Simulation summary

With PBEsol+DMFT, we obtain for Mo3TaC2N2 in R-3m a Sommerfeld coefficient γ of 11.656 mJ/(mol K²). Calculations on ε′-Ag17Mg54 with r2SCAN yield an energy above the convex hull of 0.0 meV/atom, an E_coh of 2.12 eV/atom, a Fermi-level density of states of 0.32 per eV per atom, a Sommerfeld parameter γ from the bare DOS at E_F of 54.0 mJ/(mol K²) and a ρ_calc of 3.61 g/cm^3. Calculations on cubic MoKCs2F6 in No. 225 with r2SCAN+U yield a S_vib(50 K) of 63 J/(mol K), a S_vib(100 K) of 150 J/(mol K), a S_vib(200 K) of 275 J/(mol K), a S_vib(298 K) of 361 J/(mol K), a S_vib(600 K) of 526 J/(mol K) and a S_vib(1000 K) of 651 J/(mol K). With r2SCAN, we obtain for cubic ordered Ta0.5Nb0.5Fe in No. 225 an energy above the convex hull of 73 meV/atom, an E_coh of 5.92 eV/atom, a Fermi-level density of states of 0.70 per eV per atom, a Sommerfeld parameter γ from the bare DOS at E_F of 3.30 mJ/(mol K²), a ρ_calc of 11.07 g/cm^3 and a ΔH_f (incl. SOC) of 0.002 eV/atom. Calculations on orthorhombic Pt7Ni5 in No. 25 with r2SCAN yield an energy above the convex hull of 30 meV/atom, an E_coh of 5.35 eV/atom, a Fermi-level density of states of 0.61 per eV per atom, a Sommerfeld parameter γ from the bare DOS at E_F of 17.3 mJ/(mol K²), a ρ_calc of 16.78 g/cm^3 and a ΔH_f (incl. SOC) of -0.087 eV/atom. Calculations on trigonal Co2CdF6 in No. 162 with r2SCAN+U yield an isochoric heat capacity C_V at T = 50 K of 38.7 J/(mol K), an isochoric heat capacity C_V at T = 100 K of 97.2 J/(mol K), an isochoric heat capacity C_V at T = 200 K of 167.4 J/(mol K), an isochoric heat capacity C_V at T = 298 K of 194.4 J/(mol K), an isochoric heat capacity C_V at T = 600 K of 216.0 J/(mol K) and an isochoric heat capacity C_V at T = 1000 K of 221.4 J/(mol K). Calculations on tetragonal Rh6RuMg in No. 123 with r2SCAN yield an energy above the convex hull of 28 meV/atom, an E_coh of 5.20 eV/atom, a Fermi-level density of states of 0.86 per eV per atom, a Sommerfeld parameter γ from the bare DOS at E_F of 16.24 mJ/(mol K²) and a ρ_calc of 11.07 g/cm^3. Calculations on tetragonal Zr5Si2Sb in No. 140 with r2SCAN yield an energy above the convex hull of 0.0 meV/atom, an E_coh of 5.94 eV/atom, a Fermi-level density of states of 0.81 per eV per atom, a Sommerfeld parameter γ from the bare DOS at E_F of 15.36 mJ/(mol K²), a ρ_calc of 6.51 g/cm^3 and a ΔH_f (incl. SOC) of -0.896 eV/atom.